First-principles data

r2SCAN+rVV10 run on Rb3InNp3S8 (R-3m) finished: average Bader charge of Rb = 0.82 e, average Bader charge of In = 1.43 e, average Bader charge of Np = 1.96 e, average Bader charge of S = -1.22 e
r²SCAN run on Mg2 P1 Sb3 Si2 (C2) finished: net magnetic moment μ = 0.00 μB/atom
r2SCAN + SOC run on Ag1 Ba1 Bi1 (P6₃/mmc), electron transport (remark: The undoped crystal's own electrons and holes change the coefficient by 10 μV/K or more up to 10¹⁹ per cm³ at 300 K, up to 10²⁰ at 600 K and up to 10²⁰ at 900 K, and the second set's often at heavier doping and lower temperature too. Those values hang on the overlap, and on giving electrons and holes the same relaxation time. r2SCAN can close a real gap) finished: maximum PF/τ at room temperature = 15 ×10¹⁰ W/(m K² s), maximum PF/τ at 600 K = 42 ×10¹⁰ W/(m K² s), maximum PF/τ at 900 K = 71 ×10¹⁰ W/(m K² s)
the Boltzmann equation for a metal (on r2SCAN's electron-phonon coupling, with PBEsol's spin-orbit correction) run on Sb1 Sc2 Se1 (Pmmn) finished: electron λ_mfp (300 K, r2SCAN, any SOC correction applied) = 8.9 nm, ρph(300 K) from r2SCAN with any SOC correction = 25.00 μΩ-cm, electrical resistivity of a square nanowire 8 nm wide at room temperature (r2SCAN, with any SOC correction) = 31.7 μΩ-cm, Drude transport lifetime τtr at room temperature = 18.1 fs, r2SCAN electrical resistivity anisotropy ratio (max/min, including any SOC correction) = 1.94, electrical resistivity due to phonon scattering at room temperature in the direction of highest conductivity (r²SCAN plus any spin-orbit coupling correction) = 17.76 μΩ-cm
PET-OMAD-S (machine-learned potential) run on VSn (I4/mmm) finished: V/N = 18.8 Å³/atom
r2SCAN+U run on Fe1 K3 O3 (C2/m), (110) surface, O-terminated, with K beneath, from the bulk band edges finished: surface EA = 0.50 eV
r2SCAN+D3(BJ) run on Li1 O8 (Cm), under +4.5% shear between [010] and [100] (remark: doubtful: the cells may differ in a second way, such as a distortion that only some of them made, so their differences needn't come from the stated change) finished: density of states N(E) averaged over approximately EF ± 0.2 eV = 0.292 states/eV per atom
r²SCAN run on Al39 Ti19 Zr2 (Pmmm) finished: D_calc = 3.71 g/cm^3, formation energy with respect to competing phases = 23 meV/atom, cohesive energy per atom = 4.47 eV/atom, electronic density of states at the Fermi level N(EF) = 0.37 per eV per atom
HSE06 run on MgGeP2 (I-42d) finished: formation energy per atom = -0.38 eV/atom
r²SCAN run on LaAsS (Pnma) finished: one-dimensional rms displacement of La atoms at 0 K = 0.034 angstrom, one-dimensional rms displacement of As atoms at 0 K = 0.043 angstrom, one-dimensional rms displacement of S atoms at 0 K = 0.050 angstrom
HSE06 run on Np2 Rb3 Te6 Tl1 (C2/m) finished: calculated band gap = 0.00 eV
r2SCAN+rVV10 with HSE06 band edges run on Mo(110)/olivine-structured BeAl₂O₄(100) interface finished: n-type barrier height = 4.30 eV
r²SCAN run on H1 Ho1 Se1 (P-6m2) (remark: signs depend on the cell's orientation) finished: electro-optic coefficient r22 = 1.34 pm/V
r2SCAN with HSE06 band edges run on Sr2DyNbO6 (P21/c), Nb vacancy finished: 300 K emission peak width (FWHM) for capture of a VBM hole by the -2 charge state = 0.69 eV
r²SCAN run on huntite-type terbium aluminum borate finished: shortest B–O bond length = 1.37 angstrom, shortest Al–O bond length = 1.86 angstrom, shortest Tb–O bond length = 2.33 angstrom
r2SCAN+rVV10 and r2SCAN run on orthorhombic gallium(III) selenide (Imm2) finished: piezoelectric stress coefficient e33 maximized over crystal orientation = 0.22 C m⁻², highest longitudinal piezoelectric charge constant d = 3.3 pC/N, highest piezoelectric d constant for shear deformation = 7.4 pC/N, magnitude of dh = 2.0 pC/N, longitudinal piezoelectric g constant maximised over direction = 38.9 mV m/N, largest electromechanical coupling k_t² = 0.7 %
PBEsol run on Al1 As1 S1 Zn1 (R3m) finished: directional harmonic mean hole mass ⟨1/mh*⟩⁻¹ = 0.265 m₀, shear modulus (VRH average) = 36.88 GPa, Young's modulus (Voigt–Reuss–Hill average) = 94.66 GPa, single-crystal elastic constant C11 = 129.1 GPa, single-crystal elastic constant C12 = 47.32 GPa
optB88-vdW run on Bi1 Cs1 Na2 (Pmmn), 6 GPa (remark: doubtful: the result may have an error that comes from the set-up or the analysis) finished: lowest optical-branch frequency at the BZ center (negative for an imaginary mode) = 81.42 1/cm
r2SCAN with HSE06 band edges run on Ca3AlN3 (P21/c), interstitial H, in the growth that favours it most (remark: further charges may be stable) finished: formation energy with the Fermi level at midgap = 0.84 eV
r²SCAN run on Co1 Ni2 (I4/mmm) finished: average Bader charge of Co = 0.16 e, average Bader charge of Ni = -0.08 e
RPBE run on N2 Sc1 Ti2 (R-3m), (01-15) surface finished: N adsorption energy (RPBE) = -2.50 eV
r2SCAN+U+rVV10 run on Br6 Li2 Mo1 (R-3) finished: electric field gradient Vzz at Li = -0.007 ×10²¹ V/m², electric field gradient asymmetry η at the lithium nucleus = 0.00, Li NQCC (absolute value) = 0.0068 MHz, highest-frequency Li NQR line = 0.0034 MHz, electric field gradient Vzz at Mo = 14.4 ×10²¹ V/m², electric field gradient asymmetry η at the molybdenum nucleus = 0.00
r²SCAN run on Ga4 Sr3 (Cmcm) finished: intensity reflection coefficient at 450 nm = 52 %, intensity reflection coefficient at 550 nm = 59 %, intensity reflection coefficient at 633 nm = 60 %, intensity reflection coefficient at 650 nm = 60 %
HSE06 + SOC run on AlSb/InPSb (Sb content 37.5%) heterostructure grown on InP₀.₃₇₅Sb₀.₆₂₅(110) finished: Ec(InP₀.₆₂₅Sb₀.₃₇₅) - Ec(AlSb) = -1.262 eV, Ev(AlSb) - Ev(InP₀.₆₂₅Sb₀.₃₇₅) = -0.020 eV, calculated band gap Eg of AlSb = 1.396 eV, calculated band gap Eg of InP₀.₆₂₅Sb₀.₃₇₅ = 0.114 eV